First-principles data

Rh5W [No. 38] by DFT (PBEsol) (remark: without LO-TO splitting) => highest Γ-point phonon frequency 249 cm-1